Calculated properties

According to LDA, tetragonal BaGaGeF (P4/nmm) has a unit-cell volume (8 atoms) of 167.0 Å³.

At the PBE level, tetragonal BiSmCuO4 (I4mm) shows a conventional cell volume (Z = 2) of 195.9 Å³.

According to rev-vdW-DF2, orpiment (As2S3) has a unit cell volume of 459.3 Å³ and a number of atoms in the cell of 20.

At the r²SCAN+rVV10 level, tetragonal RbAlTe2 (I4/mcm) shows a volume of the conventional unit cell (16 atoms) of 539.2 Å³.

According to LDA, bixbyite Lu2O3 has a cell volume (80 atoms) of 1064 Å³.

At the r²SCAN+SOC level, orthorhombic BaAg2AlSn (Imm2) shows a volume of the conventional unit cell of 254.1 Å³ and a number of atoms in the cell of 10.

At the r2SCAN level, tetragonal BaAg2As2 (I4/mmm) shows a volume of the conventional unit cell of 235.3 Å³ and a number of formula units Z of 2.

According to r²SCAN+rVV10, monoclinic RhSiSe3Cl (P21/m) has a unit cell volume of 283.1 Å³, a number of atoms in the cell of 12 and a volume per atom of 23.59 Å³.

According to r²SCAN+U, RbBa2PuO6 (P21/c) has a unit cell volume of 370.6 Å³, a number of formula units Z of 2 and a volume per atom of 18.53 Å³.

At the r²SCAN+U level, cubic K4Mg3MnF12 (Im-3m) shows a cell volume V (40 atoms) of 525.6 Å³.

According to r2SCAN, rock-salt CsF (Fm-3m) has a volume of the conventional unit cell of 217.5 Å³ and a number of atoms in the cell of 8.

According to r2SCAN, Y3Mg3Zn2Al (P-62m) has a volume of the unit cell (9 atoms) of 207.5 Å³.

At the PBEsol level, orthorhombic NaAuS (Ccc2) shows a cell volume V of 1093 Å³, a number of atoms in the cell of 48 and a volume per atom of 22.77 Å³.

At the r²SCAN+D4 level, cubic SiS2 (Pa-3) shows a unit cell volume of 185.5 Å³ and a number of formula units Z of 4.

According to r2SCAN, monoclinic ScNaNb2O7 (C2) has a cell volume of 320.1 Å³, a number of formula units Z of 2 and a volume per atom of 14.55 Å³.

According to r2SCAN, rhombohedral LaIr3 (R-3m) has a cell volume V (hexagonal axes) of 667.4 Å³, a number of formula units Z of 9 and a volume per atom of 18.54 Å³.

According to r²SCAN+U, monoclinic Ni5O2(OH)4F2 (P2/m) has a unit cell volume (34 atoms) of 292.4 Å³.

At the PBE level, hexagonal ScFe3Mn3Sn6 (P6mm) shows a unit cell volume (13 atoms) of 226.6 Å³.

According to r2SCAN, monoclinic Nd2Ta2O7Cl2 (C2/m) has a cell volume (Z = 2) of 383.0 Å³.

At the LDA level, monoclinic PbGeSi6 (Cm) shows a cell volume V of 345.2 Å³ and a number of formula units Z of 2.

According to PBE, Pb2SSe (Pmm2) has a unit cell volume (4 atoms) of 115.1 Å³.

According to PBEsol, cubic Si4SnGe3 (P-43m) has a unit cell volume of 180.9 Å³ and a number of formula units Z of 1.

According to r2SCAN, Ag2ZnSiS2Te2 (Fmm2) has a volume of the unit cell (32 atoms) of 806.3 Å³ and a volume per atom of 25.20 Å³.

At the MACE-MPA-0 (machine-learned potential) level, trigonal Ti2C (P-3m1) shows a cell volume V of 39.78 Å³ and a number of atoms in the cell of 3.